With r2SCAN+U, we obtain for InMnCa₂O₅ (space group P2₁, No. 4) (T = 300 K) a κ_lat of 2.5 W/(m K), a κL (isotopically pure) of 2.5 W/(m K), a κph with boundary scattering for 100 nm grains of 2.2 W/(m K), a phonon thermal diffusivity Dph of 0.95 mm²/s, an isochoric volumetric heat capacity of 2.68 MJ/(m³ K) and a heat-capacity-weighted anharmonic linewidth-to-frequency ratio in percent of 3.9.
Calculations on CrAlMgS₄ (space group Imma, No. 74) (T = 300 K) with r²SCAN yield a lattice contribution to the thermal conductivity parallel to a of 13 W/(m K), a lattice thermal conductivity κl in the b direction of 16 W/(m K) and a c-axis lattice thermal conductivity of 14 W/(m K).
With r²SCAN, we obtain for gadolinium pyrosilicate (space group P2₁/c, No. 14) (T = 300 K) a lattice contribution to the thermal conductivity parallel to a of 2.6 W/(m K), a lattice thermal conductivity κl in the b direction of 3.0 W/(m K) and a c-axis lattice thermal conductivity of 2.8 W/(m K).
Calculations on BeCdTe₂ (space group Cm, No. 8) (T = 300 K) with r2SCAN+rVV10 yield a κ_lat of 5.8 W/(m K), a κL (isotopically pure) of 6.0 W/(m K), a κph with boundary scattering for 100 nm grains of 2.9 W/(m K), a phonon thermal diffusivity Dph of 4.3 mm²/s, an isochoric volumetric heat capacity of 1.36 MJ/(m³ K) and a heat-capacity-weighted anharmonic linewidth-to-frequency ratio in percent of 0.97.